Simulation summary

DFT (r2SCAN) predicts that ZnGeTeO$_6$ in P4$_2$nm (temperature: 300) has a lattice thermal conductivity along the c axis at 300 K (BTE, r2SCAN) of 16.48 W m⁻¹ K⁻¹. DFT (r2SCAN) gives ZrSn$_2$O$_6$ in Pnnm (temperature: 300) a lattice thermal conductivity along the c axis at 300 K (BTE, r2SCAN) of 37.44 W m⁻¹ K⁻¹. r²SCAN+rVV10 predicts that ordered ZnTe$_{0.5}$Se$_{0.5}$ in P$\bar{4}$m2 (temperature: 300, grain: 1) has a lattice thermal conductivity along the c axis at 300 K (BTE, r2SCAN) of 12.40 W m⁻¹ K⁻¹. DFT (r2SCAN) gives Li$_3$Hf$_2$Zr$_2$Ni$_4$In$_3$Pb in Cm (temperature: 300) a lattice thermal conductivity along the c axis at 300 K (BTE, r2SCAN) of 5.05 W m⁻¹ K⁻¹.